DFT results

Compound; Symmetry; Method; Result
Zn4AuAg3Ba2; P-4m2; DFT-r2SCAN; "imaginary dielectric function ε2 (interband only) at 3 eV 4.9; imaginary dielectric function ε2 (interband only) at 5 eV 4.1"
Ni4LaAs3; P4/mmm; DFT-r2SCAN; "imaginary dielectric function ε2 (interband only) at 0.5 eV 76; imaginary dielectric function ε2 (interband only) at 0.75 eV 43; imaginary dielectric function ε2 (interband only) at 1 eV 27; imaginary dielectric function ε2 (interband only) at 1.25 eV 20; imaginary dielectric function ε2 (interband only) at 1.5 eV 17; imaginary dielectric function ε2 (interband only) at 2 eV 13"
GaLa4SeS2; P2/m; r2SCAN+rVV10; "imaginary dielectric function ε2 (interband only) at 0.5 eV 28; imaginary dielectric function ε2 (interband only) at 0.75 eV 26; imaginary dielectric function ε2 (interband only) at 1 eV 22; imaginary dielectric function ε2 (interband only) at 1.25 eV 17; imaginary dielectric function ε2 (interband only) at 1.5 eV 12; imaginary dielectric function ε2 (interband only) at 2 eV 5.9"
Al3ZnAu4Sr2; P-4m2; DFT-r2SCAN; "imaginary dielectric function ε2 (interband only) at 0.5 eV 86; imaginary dielectric function ε2 (interband only) at 0.75 eV 53; imaginary dielectric function ε2 (interband only) at 1 eV 36; imaginary dielectric function ε2 (interband only) at 1.25 eV 29; imaginary dielectric function ε2 (interband only) at 1.5 eV 25; imaginary dielectric function ε2 (interband only) at 2 eV 15"
Zn2CuTi3; P4/mmm; DFT-r2SCAN; "imaginary dielectric function ε2 (interband only) at 0.5 eV 56; imaginary dielectric function ε2 (interband only) at 0.75 eV 35; imaginary dielectric function ε2 (interband only) at 1 eV 22; imaginary dielectric function ε2 (interband only) at 1.25 eV 18; imaginary dielectric function ε2 (interband only) at 1.5 eV 19; imaginary dielectric function ε2 (interband only) at 2 eV 16"
SnRh2BaP; I4mm; DFT-r2SCAN; "imaginary dielectric function ε2 (interband only) at 0.5 eV 22; imaginary dielectric function ε2 (interband only) at 0.75 eV 20; imaginary dielectric function ε2 (interband only) at 1 eV 19; imaginary dielectric function ε2 (interband only) at 1.25 eV 20; imaginary dielectric function ε2 (interband only) at 1.5 eV 15; imaginary dielectric function ε2 (interband only) at 2 eV 16"
Sn5Ca; Immm; DFT-r2SCAN; "imaginary dielectric function ε2 (interband only) at 0.5 eV 110; imaginary dielectric function ε2 (interband only) at 0.75 eV 74; imaginary dielectric function ε2 (interband only) at 1 eV 67; imaginary dielectric function ε2 (interband only) at 1.25 eV 48; imaginary dielectric function ε2 (interband only) at 1.5 eV 40; imaginary dielectric function ε2 (interband only) at 2 eV 18"
HfAlB4; P6/mmm; DFT-r2SCAN; "imaginary dielectric function ε2 (interband only) at 0.5 eV 7.9; imaginary dielectric function ε2 (interband only) at 0.75 eV 9.0; imaginary dielectric function ε2 (interband only) at 1 eV 11; imaginary dielectric function ε2 (interband only) at 1.25 eV 14; imaginary dielectric function ε2 (interband only) at 1.5 eV 18; imaginary dielectric function ε2 (interband only) at 2 eV 11"
BaIr2GaSi; P4/nmm; DFT-r2SCAN; "imaginary dielectric function ε2 (interband only) at 0.5 eV 43; imaginary dielectric function ε2 (interband only) at 0.75 eV 46; imaginary dielectric function ε2 (interband only) at 1 eV 27; imaginary dielectric function ε2 (interband only) at 1.25 eV 21; imaginary dielectric function ε2 (interband only) at 1.5 eV 22; imaginary dielectric function ε2 (interband only) at 2 eV 17"
AgPd2Y3; Cmmm; DFT-r2SCAN; "imaginary dielectric function ε2 (interband only) at 0.5 eV 35; imaginary dielectric function ε2 (interband only) at 0.75 eV 13; imaginary dielectric function ε2 (interband only) at 1 eV 9.9; imaginary dielectric function ε2 (interband only) at 1.25 eV 8.4; imaginary dielectric function ε2 (interband only) at 1.5 eV 7.5; imaginary dielectric function ε2 (interband only) at 2 eV 8.5"
Ru2NiYC; P4/mmm; DFT-r2SCAN; "imaginary dielectric function ε2 (interband only) at 3 eV 19; imaginary dielectric function ε2 (interband only) at 5 eV 11"
Zn5Ni4La2; Fmmm; DFT-r2SCAN; "imaginary dielectric function ε2 (interband only) at 3 eV 12; imaginary dielectric function ε2 (interband only) at 5 eV 5.6"
Pt6HfSb; P4/mmm; DFT-r2SCAN; "imaginary dielectric function ε2 (interband only) at 3 eV 22; imaginary dielectric function ε2 (interband only) at 5 eV 11"
IrRhNiTa; Pmmm; DFT-r2SCAN; "imaginary dielectric function ε2 (interband only) at 0.5 eV 18; imaginary dielectric function ε2 (interband only) at 0.75 eV 27; imaginary dielectric function ε2 (interband only) at 1 eV 30; imaginary dielectric function ε2 (interband only) at 1.25 eV 29; imaginary dielectric function ε2 (interband only) at 1.5 eV 32; imaginary dielectric function ε2 (interband only) at 2 eV 37"
InAuHf4; P4/mmm; DFT-r2SCAN; "imaginary dielectric function ε2 (interband only) at 3 eV 16; imaginary dielectric function ε2 (interband only) at 5 eV 8.2"
GaNi4Sc5; P4/mmm; DFT-r2SCAN; "imaginary dielectric function ε2 (interband only) at 3 eV 13; imaginary dielectric function ε2 (interband only) at 5 eV 9.7"
BaLaPt2Sb2; P-3m1; r2SCAN+rVV10; "imaginary dielectric function ε2 (interband only) at 3 eV 8.4; imaginary dielectric function ε2 (interband only) at 5 eV 7.8"
Zn8Ag3Y; P3m1; DFT-r2SCAN; "imaginary dielectric function ε2 (interband only) at 3 eV 14; imaginary dielectric function ε2 (interband only) at 5 eV 4.8"
RuNb5Ti2; Pbam; DFT-r2SCAN; "imaginary dielectric function ε2 (interband only) at 3 eV 19; imaginary dielectric function ε2 (interband only) at 5 eV 14"
Zn2AuAg6; C2/m; DFT-r2SCAN; "imaginary dielectric function ε2 (interband only) at 3 eV 3.6; imaginary dielectric function ε2 (interband only) at 5 eV 3.7"
La4Mg; R-3m; DFT-r2SCAN; "imaginary dielectric function ε2 (interband only) at 3 eV 7.4; imaginary dielectric function ε2 (interband only) at 5 eV 3.0"
Ca2P; I4/mmm; r2SCAN+rVV10; "imaginary dielectric function ε2 (interband only) at 3 eV 6.7; imaginary dielectric function ε2 (interband only) at 5 eV 7.0"
Tl3CdK2; Cm; DFT-r2SCAN; "imaginary dielectric function ε2 (interband only) at 0.5 eV 42; imaginary dielectric function ε2 (interband only) at 0.75 eV 27; imaginary dielectric function ε2 (interband only) at 1 eV 21; imaginary dielectric function ε2 (interband only) at 1.25 eV 21; imaginary dielectric function ε2 (interband only) at 1.5 eV 18; imaginary dielectric function ε2 (interband only) at 2 eV 18"
MgHfGa; P63/mmc; DFT-r2SCAN; "imaginary dielectric function ε2 (interband only) at 0.5 eV 24; imaginary dielectric function ε2 (interband only) at 0.75 eV 20; imaginary dielectric function ε2 (interband only) at 1 eV 34; imaginary dielectric function ε2 (interband only) at 1.25 eV 29; imaginary dielectric function ε2 (interband only) at 1.5 eV 23; imaginary dielectric function ε2 (interband only) at 2 eV 19"
InMgSr2; Fm-3m; DFT-r2SCAN; "imaginary dielectric function ε2 (interband only) at 3 eV 4.8; imaginary dielectric function ε2 (interband only) at 5 eV 2.1"
BiGaIn14; P4/mmm; DFT-r2SCAN; "imaginary dielectric function ε2 (interband only) at 0.5 eV 222; imaginary dielectric function ε2 (interband only) at 0.75 eV 80; imaginary dielectric function ε2 (interband only) at 1 eV 45; imaginary dielectric function ε2 (interband only) at 1.25 eV 38; imaginary dielectric function ε2 (interband only) at 1.5 eV 30; imaginary dielectric function ε2 (interband only) at 2 eV 19"
Zr2SiAs3; P-4m2; DFT-r2SCAN; "imaginary dielectric function ε2 (interband only) at 0.5 eV 34; imaginary dielectric function ε2 (interband only) at 0.75 eV 26; imaginary dielectric function ε2 (interband only) at 1 eV 23; imaginary dielectric function ε2 (interband only) at 1.25 eV 20; imaginary dielectric function ε2 (interband only) at 1.5 eV 15; imaginary dielectric function ε2 (interband only) at 2 eV 18"
Y6Si2Te3Se; C2/m; r2SCAN+rVV10; "imaginary dielectric function ε2 (interband only) at 3 eV 7.1; imaginary dielectric function ε2 (interband only) at 5 eV 9.2"
BaPdAg2In; Imm2; DFT-r2SCAN; "imaginary dielectric function ε2 (interband only) at 0.5 eV 56; imaginary dielectric function ε2 (interband only) at 0.75 eV 47; imaginary dielectric function ε2 (interband only) at 1 eV 25; imaginary dielectric function ε2 (interband only) at 1.25 eV 25; imaginary dielectric function ε2 (interband only) at 1.5 eV 20; imaginary dielectric function ε2 (interband only) at 2 eV 11"
PtRu5Y6; Immm; DFT-r2SCAN; "imaginary dielectric function ε2 (interband only) at 3 eV 9.3; imaginary dielectric function ε2 (interband only) at 5 eV 9.4"
GaRh5Mg4; P4/mmm; DFT-r2SCAN; "imaginary dielectric function ε2 (interband only) at 0.5 eV 36; imaginary dielectric function ε2 (interband only) at 0.75 eV 24; imaginary dielectric function ε2 (interband only) at 1 eV 19; imaginary dielectric function ε2 (interband only) at 1.25 eV 13; imaginary dielectric function ε2 (interband only) at 1.5 eV 12; imaginary dielectric function ε2 (interband only) at 2 eV 12"
Nb5ScC3; C2/m; DFT-r2SCAN; "imaginary dielectric function ε2 (interband only) at 3 eV 14; imaginary dielectric function ε2 (interband only) at 5 eV 10"